DFT results

rev-vdW-DF2 predicts that GaInSSe in No. 8 has a unit cell volume of 618.7 Å³, a number of formula units Z of 6 and a volume per atom of 25.78 Å³.
r2SCAN meta-GGA predicts that ZrPd3B in Pm-3m has a conventional cell volume of 75.21 Å³, a number of atoms in the cell of 5 and a volume per atom of 15.04 Å³.
DFT (PBE) predicts that Mn3Nb3Ge2Sb in No. 189 has a cell volume V (Z = 1) of 143.1 Å³ and a volume per atom of 15.90 Å³.
r2SCAN meta-GGA predicts that Al2Y6La in No. 12 has a volume of the unit cell of 540.2 Å³ and a number of formula units Z of 2.
SCAN gives Heusler NbCo2Al in Fm-3m a unit cell volume of 207.9 Å³ and a number of formula units Z of 4.
r2SCAN+rVV10 gives Sr2RaSe3 in No. 164 a unit cell volume of 199.4 Å³ and a number of formula units Z of 1.
r2SCAN+rVV10 predicts that Ag2KSbS4 in No. 121 has a cell volume (16 atoms) of 393.4 Å³.
r2SCAN meta-GGA gives Ta2In3Cu3S8 in No. 5 a volume of the unit cell (32 atoms) of 815.4 Å³.
DFT-LDA gives Zn8S7Se in No. 156 a cell volume V of 301.3 Å³ and a number of atoms in the cell of 16.
PBE+D4 predicts that SiC in P-6m2 has a conventional cell volume (Z = 1) of 17.76 Å³ and a volume per atom of 8.879 Å³.
PET-OMat-S (machine-learned potential) gives B2 MnZn in Pm-3m a unit cell volume (2 atoms) of 27.22 Å³.
MS-PBEl gives hexagonal close-packed Ru a conventional cell volume (2 atoms) of 26.88 Å³ and a volume per atom of 13.44 Å³.
PET-OMat-S (machine-learned potential) gives PdAuInSb in No. 156 a volume of the conventional unit cell (4 atoms) of 88.65 Å³.
PBEsol+D3 predicts that SnCN2H5IBr2 in No. 6 has a volume of the unit cell (Z = 1) of 211.6 Å³.
r2SCAN+rVV10 predicts that Pb3SrS4 in No. 221 has a volume of the conventional unit cell of 212.0 Å³, a number of formula units Z of 1 and a volume per atom of 26.50 Å³.
optB86b-vdW predicts that Ba2SmInTe5 in Cmc21 has a conventional cell volume of 1302 Å³, a number of formula units Z of 4 and a volume per atom of 36.18 Å³.
r2SCAN meta-GGA predicts that OsO2 in No. 14 has a unit cell volume of 125.2 Å³, a number of atoms in the cell of 12 and a volume per atom of 10.43 Å³.
r2SCAN meta-GGA gives ZnSmPO in No. 166 a volume of the unit cell (hexagonal axes, 24 atoms) of 413.0 Å³ and a volume per atom of 17.21 Å³.
r2SCANh gives ZrGa6ZnCu16B8S32 in No. 5 a unit-cell volume (128 atoms) of 2102 Å³.
rVV10 predicts that CsCl-type PbSe has a volume of the unit cell (Z = 1) of 55.22 Å³.
DFT (PBEsol) gives EuLi2GeS4 in No. 121 a cell volume (Z = 2) of 313.6 Å³.
DFT (PBEsol) predicts that HgLi2Br4 in No. 31 has a unit cell volume (Z = 2) of 399.0 Å³.
r2SCAN meta-GGA predicts that TlNi6Pr12 in No. 204 has a unit cell volume (Z = 2) of 1034 Å³ and a volume per atom of 27.22 Å³.
r2SCAN meta-GGA predicts that MgFeIr2 in Fm-3m has a unit-cell volume of 223.0 Å³ and a number of formula units Z of 4.